DFT results

Within r2SCAN+rVV10, CaNiGa2 (Cmcm) is found to have a color coordinate difference a* − b* of 3.0.